* Ni2SnSb in P-6m2: PBEsol+DMFT calculated bandgap 0.00 eV
* Au5Zn3 in #123, +1.5% biaxial strain in the (001) plane: MS-PBEl calculated bandgap 0.00 eV
* Ba6Ni5S15 in R32: hybrid DFT (HSE06) (remark: doubtful: a missing or small moment may come from starting with too little spin, or none) calculated bandgap 0.00 eV
* Cd2FeSbO6 in #146: hybrid DFT (HSE06) calculated bandgap 2.87 eV
* ordered LiIn0.5Al0.5Se2 in #82: HISS calculated bandgap 3.60 eV
* Pb2MgCl6 in P42/mnm: r²SCAN+rVV10 calculated bandgap 4.03 eV
* Ba3AsP2 in #189: hybrid DFT (HSE06) calculated bandgap 1.27 eV
* CsCaCo2Cl8 in P-1: r²SCAN+U+rVV10 calculated bandgap 0.12 eV
* CaZnGaAs2 in #166: DFT (r2SCAN) calculated bandgap 0.34 eV
* Rb3ThBr7 in #8: r²SCAN+rVV10 calculated bandgap 3.61 eV
* C6H12O6Re2S2 in #2, at 2 GPa: DFT (r2SCAN) calculated bandgap 2.26 eV
* C9H10N2S in #2: hybrid DFT (HSE06) calculated bandgap 3.50 eV
* ordered NaCd0.5Zn0.5F3 in #225: hybrid DFT (HSE06) calculated bandgap 4.89 eV
* YBi(BO3)2 in R-3: DFT (r2SCAN) calculated bandgap 4.32 eV
* K2RuONCl5 in #62: hybrid DFT (HSE06) calculated bandgap 3.36 eV
* RaFe2AmO5 in #129: hybrid DFT (HSE06) calculated bandgap 1.44 eV
* ordered Mg0.25Cd0.75Ge2 in #166: DFT (PBEsol) calculated bandgap 0.00 eV
* Hf2CrPd in #225: DFT (r2SCAN) calculated bandgap 0.00 eV
* Mg2Cu3Ga in R-3m: DFT (r2SCAN) calculated bandgap 0.00 eV
* LiBeH3 in P-1: DFT (r2SCAN) calculated bandgap 5.40 eV
* NpBr3 in #176, +2.4% biaxial strain in the (0001) plane, other dimensions held: PBEsol+U+SOC calculated bandgap 2.93 eV
* MgAs2O6 in P-31m: DD-r²SCANH with spin-orbit coupling calculated bandgap 6.86 eV
* Sc4Ru3Al in #123: DFT (r2SCAN) calculated bandgap 0.00 eV
* ordered Sr0.75Ba0.25S in #221: DFT-LDA calculated bandgap 2.15 eV